r²SCAN+rVV10 predicts that orthorhombic NiBa$_3$ [Cmmm, orthorhombic] (remark: elastically unstable) has a second-order elastic constant C$_{44}$ of -7.5 GPa, a second-order elastic constant C$_{55}$ of 4.8 GPa and a second-order elastic constant C$_{66}$ of 11.9 GPa. r²SCAN+SOC predicts that trigonal Nb$_3$Hf$_2$N$_4$ [P-3m1, trigonal] has an E$_{form}$ of -1.4 eV atom⁻¹. r²SCAN gives orthorhombic CuPd$_6$Ni$_5$ [Immm, orthorhombic] an EFG V$_{zz}$ (Cu) of -0.65 ×10²¹ V/m², an EFG asymmetry (Cu) of 0.07, an absolute value of the nuclear quadrupole coupling constant of copper of 3.48 MHz and a Cu NQR frequency ν$_{NQR}$ (highest line) of 1.74 MHz. PBEsol+DMFT gives the (110) tetragonal PtCoIr$_2$ surface [P4mm, tetragonal] (3.8 Å thick film) a largest long-lived d-shell local moment in the paramagnetic state of 1.186 μ_B, a largest instantaneous d-shell magnetic moment of 1.762 μ_B and a m*/m$_{band}$ of 2.190. r²SCAN gives orthorhombic RhMoTi$_3$ [Cmcm, orthorhombic] a second-order elastic constant C$_{44}$ of 61.3 GPa, a second-order elastic constant C$_{55}$ of 120 GPa and a second-order elastic constant C$_{66}$ of 63.2 GPa. r²SCAN gives Mo2Pd3Pt [Pmm2] a calculated SOC-corrected band gap of 0.00 eV. r²SCAN+rVV10 gives Mg2Cd3Se5 [I-4m2] a Mg phonon band center of 249 1/cm, a Cd phonon band center of 100 1/cm and a Se phonon band center of 143 1/cm. HSE predicts that orthorhombic PdCs$_2$F$_3$Cl [Amm2, orthorhombic] has an E$_{form}$ of -2.1 eV atom⁻¹. r²SCAN gives tetragonal Zn$_8$Fe$_4$Sc [I4/mmm, tetragonal] an EFG V$_{zz}$ (Sc) of 3.13 ×10²¹ V/m², an EFG asymmetry (Sc) of 0.00, an absolute value of the nuclear quadrupole coupling constant of scandium of 16.7 MHz, a Sc NQR frequency ν$_{NQR}$ (highest line) of 3.57 MHz, an EFG V$_{zz}$ (Fe) of -8.70 ×10²¹ V/m² and an EFG asymmetry (Fe) of 0.35. GGA-PBEsol predicts that monoclinic Sc$_2$Se$_3$ [P2$_1$/m, monoclinic] has a calculated density of 4.574 g/cm^3, an average nearest-neighbor distance ⟨d$_{NN}$⟩ of 2.627 Å, a unit-cell edge length b of 3.809 Å, a c lattice constant of 9.610 Å, an angle β between the conventional lattice vectors a and c of 102.1 deg and an average of the 6 shortest interatomic distances from the Sc site of 2.701 Å. In experiments on Sc2Se3 (Sc2S3 type, orthorhombic, Fddd), the density is 4.55 g/cm³ (298 K). r²SCAN gives cubic Co$_3$Fe [Pm-3m, cubic] an interband imaginary permittivity ε″ at 3 eV of 14 and an interband imaginary permittivity ε″ at 5 eV of 4.6. r²SCAN predicts that trigonal Co$_2$PaCeP$_2$ [P-3m1, trigonal] has a density of states at the Fermi energy of 0.44 per eV per atom.